* thortveitite-type indium disilicate: G0W0@r²SCAN (with r²SCAN's spin-orbit coupling added) theoretical excess of the least direct gap over the band gap by G0W0 with spin-orbit coupling 0.07 eV